Calculated properties

We ran HSE on Ba₇BeGe₈O₂₄ (P1) and found that its total spin moment is 0.00 μB/formula unit. When BaLaCuMnO₆ (F4̄3m) is calculated with r²SCAN, the total spin moment is 0.00 μB/formula unit.